First-principles data

crystal & symmetry & functional & result \\
\hline
CuGaO₈W₂ & #3 & r2SCAN & conventional cell volume 128.2 Å³; number of formula units Z 1 \\
Ni2CuGa & P4/mmm & r2SCAN+rVV10 & cell volume (Z = 1) 44.77 Å³; volume per atom 11.19 Å³ \\